DFT results

Crystal	Symmetry	Theory	Result
InCr(BO$_3$)$_2$	R$\bar{3}$, rhombohedral	r2SCAN+U	mean phonon frequency (In) 170 cm-1; mean phonon frequency (Cr) 322 cm-1; mean phonon frequency (B) 901 cm-1; mean phonon frequency (O) 536 cm-1
KLaFe(CN)$_6$	P$\bar{3}$1c, trigonal	r2SCAN	mean phonon frequency (K) 111 cm-1; mean phonon frequency (La) 109 cm-1; mean phonon frequency (Fe) 356 cm-1; mean phonon frequency (C) 735 cm-1; mean phonon frequency (N) 534 cm-1
NaGeSbO5	C2/c	r2SCAN	mean phonon frequency (Na) 179 cm-1; mean phonon frequency (Ge) 305 cm-1; mean phonon frequency (Sb) 246 cm-1; mean phonon frequency (O) 473 cm-1
antiperovskite Mn$_3$SnN	Pm$\bar{3}$m, cubic	r2SCAN	mean phonon frequency (Mn) 181 cm-1; mean phonon frequency (Sn) 126 cm-1; mean phonon frequency (N) 446 cm-1
WTeSe	P$\bar{6}$m2, hexagonal	r2SCAN+rVV10	mean phonon frequency (W) 154 cm-1; mean phonon frequency (Te) 151 cm-1; mean phonon frequency (Se) 192 cm-1
SmSnF$_7$	P2$_1$/c, monoclinic	r2SCAN	mean phonon frequency (Sm) 152 cm-1; mean phonon frequency (Sn) 230 cm-1; mean phonon frequency (F) 293 cm-1
Ba$_5$P$_5$I$_3$	C2/m, monoclinic	r2SCAN+rVV10	mean phonon frequency (Ba) 82 cm-1; mean phonon frequency (P) 231 cm-1; mean phonon frequency (I) 64 cm-1
ZnCN2	R-3m	r2SCAN	mean phonon frequency (Zn) 150 cm-1; mean phonon frequency (C) 867 cm-1; mean phonon frequency (N) 579 cm-1
Cd$_3$BeS$_4$	I$\bar{4}$2m, tetragonal	r2SCAN	mean phonon frequency (Cd) 100 cm-1; mean phonon frequency (Be) 448 cm-1; mean phonon frequency (S) 258 cm-1
La2BiCuS5	Pnma	r2SCAN	mean phonon frequency (La) 105 cm-1; mean phonon frequency (Bi) 82 cm-1; mean phonon frequency (Cu) 102 cm-1; mean phonon frequency (S) 215 cm-1
Mg2NiO3	C2/m	r2SCAN+U	mean phonon frequency (Mg) 349 cm-1; mean phonon frequency (Ni) 230 cm-1; mean phonon frequency (O) 444 cm-1
YAg$_2$ScO$_4$	P$\bar{3}$m1, trigonal	r2SCAN	mean phonon frequency (Ag) 102 cm-1; mean phonon frequency (Y) 199 cm-1; mean phonon frequency (Sc) 238 cm-1; mean phonon frequency (O) 419 cm-1
HgGa4As4S	R3m	r2SCAN	mean phonon frequency (Hg) 61 cm-1; mean phonon frequency (Ga) 177 cm-1; mean phonon frequency (As) 185 cm-1; mean phonon frequency (S) 244 cm-1
CuSc$_5$Te$_8$	F$\bar{4}$3m, cubic	r2SCAN+rVV10	mean phonon frequency (Cu) 113 cm-1; mean phonon frequency (Sc) 189 cm-1; mean phonon frequency (Te) 100 cm-1
Al$_4$Cr$_2$O$_9$	P$\bar{3}$c1, trigonal	r2SCAN+U	mean phonon frequency (Al) 423 cm-1; mean phonon frequency (Cr) 339 cm-1; mean phonon frequency (O) 528 cm-1
Mg$_2$Al$_{17}$	R$\bar{3}$m, rhombohedral	r2SCAN	mean phonon frequency (Mg) 130 cm-1; mean phonon frequency (Al) 215 cm-1